First-principles data

At the GFN1-xTB (tight binding) level, Al2PAs (Cm) shows a volume of the conventional unit cell of 343.2 Å³ and a number of formula units Z of 4.

At the PBEsol level, tetragonal Sm8Pd7InSb16 (I-4m2) shows a volume of the conventional unit cell (Z = 2) of 1500 Å³.

At the PET-OMAD-S (machine-learned potential) level, orthorhombic K2Li2SeS (Imma) shows a volume of the conventional unit cell of 537.8 Å³ and a number of formula units Z of 4.

At the LDA level, trigonal Zn5HgSe3Te3 (P3m1) shows a volume of the conventional unit cell (12 atoms) of 303.3 Å³ and a volume per atom of 25.28 Å³.

According to MACE-MPA-0 (machine-learned potential), rhombohedral Cs4ZrSnI12 (R-3m) has a volume of the conventional unit cell (hexagonal axes, 54 atoms) of 2632 Å³.

According to r2SCANh, triclinic TaNbO2N2 (P-1) has a volume of the conventional unit cell of 127.3 Å³ and a number of formula units Z of 2.

According to PBEsol, hexagonal SrAuBi (P-6m2) has a volume of the conventional unit cell of 89.05 Å³ and a number of formula units Z of 1.

At the SevenNet-l3i5+D3(BJ) (machine-learned potential) level, hexagonal tungsten disulphide (P63/mmc) shows a volume of the conventional unit cell of 105.1 Å³ and a number of formula units Z of 2.

According to PBEsol, bcc iron has a volume of the conventional unit cell of 21.94 Å³ and a number of atoms in the cell of 2.

According to r²SCAN, orthorhombic K2HgSn (Cmcm) has a volume of the conventional unit cell (Z = 4) of 601.9 Å³.

According to PBEsol, hexagonal Zr2NbC (P-6m2) has a volume of the conventional unit cell of 135.7 Å³ and a number of atoms in the cell of 8.

At the r2SCAN+D3 level, orthorhombic Ba3Gd2P4S16 (Pbcn) shows a volume of the conventional unit cell (100 atoms) of 2485 Å³ and a volume per atom of 24.85 Å³.